r2SCAN gives Y3RhIr2Ga2Sn (Amm2) a shear modulus of 35.5 GPa, a Young's modulus of 97.4 GPa, a Poisson ratio of 0.37, a density of 9.49 g/cm³, a hydrostatic bulk modulus of 124 GPa and a universal anisotropy index of 0.80. r2SCAN predicts that Nb$_4$AgAu$_{11}$ (#42) (small pair separation) has a density of states within about 0.4 eV of the Fermi level of 0.519 states/eV per atom and an interaction energy of the pair (negative for attraction) of 0.042 eV. r2SCAN+rVV10 predicts that full-Heusler Co$_2$MnAl(100) covered by TiSi$_2$(010) (Cmcm) has a work of separation of 4.76 J/m², a shortest distance across of 2.12 Å and a contact potential of 0.92 eV. r2SCAN gives CaPd$_3$Bi (#74) a field gradient Vzz (Ca) of -1.91 ×10²¹ V/m², a field gradient's asymmetry (Ca) of 0.70, a quadrupole coupling size (Ca) of 1.88 MHz, a highest NQR line (Ca) of 0.383 MHz, a field gradient Vzz (Bi) of 33.9 ×10²¹ V/m² and a field gradient's asymmetry (Bi) of 0.42. PBEsol predicts that BaSr$_3$H$_6$Br$_2$ (#8) has an energy of formation of -1.1 eV per atom. PET-OMAD-S (machine-learned potential) predicts that orthorhombic Cu$_3$Ge has a lowest optical phonon at the zone centre (negative if imaginary) of 86.78 cm⁻¹. HSE06 predicts that CuGePSe (#160) (biaxially strained by +1.5% in the (10-10) plane) has a density of states within about 0.2 eV of the Fermi level of 0.045 states/eV per atom. r2SCAN+rVV10 gives orthorhombic Sr$_3$P$_4$(110) covered by hexagonal WN(10-10) (remark: this method failed a lab check: work of separation) a work of separation of 1.06 J/m².